{"compound": "TaWSi2", "space_group": "Amm2, #38", "method": "PBEsol", "unit-cell volume [Å³]": 116.5, "number of atoms in the cell": 8, "volume per atom [Å³]": 14.56}
{"compound": "Mg7ZnO8", "space_group": "Cmmm, #65", "method": "LDA", "unit-cell volume [Å³]": 290.0, "number of atoms in the cell": 32}
{"compound": "cubic perovskite CaNbO3", "space_group": "Pm-3m, #221", "method": "MACE-MPA-0 (machine-learned potential)", "unit-cell volume (Z = 1) [Å³]": 65.85}
{"compound": "Sr2ZnSn2OS6", "space_group": "P-421m, #113", "method": "HSE06", "unit-cell volume [Å³]": 602.6, "number of formula units Z": 2, "volume per atom [Å³]": 25.11}
{"compound": "Ca6N2AsP", "space_group": "Pmn21, #31", "method": "PBE", "unit-cell volume (20 atoms) [Å³]": 429.1}
{"compound": "NaHgSn", "space_group": "P63/mmc, #194", "method": "r²SCAN+rVV10", "unit-cell volume (6 atoms) [Å³]": 147.2}
{"compound": "Ca2MgP2", "space_group": "Cmc21, #36", "method": "HSE06", "unit-cell volume (Z = 4) [Å³]": 471.8}
{"compound": "tetradymite (Bi2Te2S)", "space_group": "R-3m", "method": "MACE-MPA-0+D3(BJ) (machine-learned potential)", "unit-cell volume (hexagonal axes) [Å³]": 464.0, "number of atoms in the cell": 15, "volume per atom [Å³]": 30.93}
{"compound": "Re3Ir", "space_group": "Pm-3m", "method": "PBEsol", "unit-cell volume (Z = 1) [Å³]": 57.51}
{"compound": "AlGaSSe2", "space_group": "Cc, #9", "method": "PET-MAD-S 1.6 (machine-learned potential)", "unit-cell volume (20 atoms) [Å³]": 486.0}
{"compound": "TiTa", "space_group": "Pmmn, #59", "method": "CHGNet 0.3.0 (machine-learned potential)", "unit-cell volume [Å³]": 71.38, "number of formula units Z": 2}
{"compound": "WMo3SeS5Te2", "space_group": "Pm", "method": "SevenNet-l3i5+D3(BJ) (machine-learned potential)", "unit-cell volume [Å³]": 230.6, "number of formula units Z": 1}
{"compound": "MgSnO3", "space_group": "Pnma", "method": "PBEsol", "unit-cell volume (20 atoms) [Å³]": 220.9, "volume per atom [Å³]": 11.05}
{"compound": "antiperovskite Sr3PbO", "space_group": "Pm-3m", "method": "MACE-MPA-0+D3(BJ) (machine-learned potential)", "unit-cell volume (5 atoms) [Å³]": 134.6}
{"compound": "B19 MoPt", "method": "PET-MAD-S 1.6 (machine-learned potential)", "unit-cell volume [Å³]": 60.44, "number of formula units Z": 2}
{"compound": "bcc molybdenum", "method": "LDA", "unit-cell volume [Å³]": 30.24, "number of atoms in the cell": 2, "volume per atom [Å³]": 15.12}